WC run on Hf2TiTaN (hafnium titanium tantalum nitride) (P4/mmm, No. 123) finished: average DOS within approximately ±0.4 eV of the Fermi level = 0.750 states/eV per atom
r2SCAN with spin–orbit coupling run on NiAuS2 (R-3m) finished: MAE density = -0.53 MJ/m³, anisotropy energy E_ani = -0.23 meV per magnetic atom
r2SCAN+rVV10 run on Y3InTe6 (Cmc21) finished: first-neighbor distance r(In–Te) = 2.76 angstrom, first-neighbor distance r(Y–Te) = 3.04 angstrom
DFT-r2SCAN run on GaAlBi2 (Pmm2) finished: E_f = 0.0 eV/atom
DFT-r2SCAN run on PdPtSi (palladium platinum silicide) (P-62m, No. 189) finished: palladium electric field gradient (Vzz) = 2.42 ×10²¹ V/m², Pd quadrupolar coupling magnitude = 38.7 MHz, highest zero-field quadrupole resonance frequency of the Pd nuclei = 11.1 MHz
DD-PBE0 run on HfSn2GeO8 (Cmmm, No. 65) finished: calculated smallest valence-to-conduction band gap at the same k-point = 4.045 eV
DFT-r2SCAN run on SrAlGeF (P4/nmm, No. 129) finished: CIELAB lightness L* = 66, CIELAB a* = 2, yellowness (b*) = -11, colour coordinate C* (CIELAB) = 11
DFT (LDA) run on PdNb2S6 (palladium niobium sulfide) (C2/m, No. 12) finished: average DOS within approximately ±0.4 eV of the Fermi level = 0.178 states/eV per atom